DFT results

[r2SCAN + SOC] rhombohedral ordered Hg0.5Cd0.5O (space group R-3m) (remark: The undoped crystal's own electrons and holes change the coefficient by 10 μV/K or more up to 10¹⁹ per cm³ at 900 K, and the second set's often at heavier doping and lower temperature too. Those values hang on the gap, and on giving electrons and holes the same relaxation time. r2SCAN usually makes a gap too narrow. HSE06 gives these bands a gap of 1.96 eV): intrinsic thermopower at 600 K = -389 μV/K, intrinsic thermopower at 900 K = -242 μV/K
[DFT-HSE06] CuAl0.125Ga0.875S2 (space group I-42d), random alloy: computed SOC-corrected band gap = 2.24 eV, computed E_g bowing factor = 0.27 eV